First-principles data

compound, method, energy difference ΔE with respect to the starting configuration [eV]
"Si: silicon with 1 Pd and 2 H added, and 1 Si removed, in charge state −1, structure 6095af", PBEsol, -1.43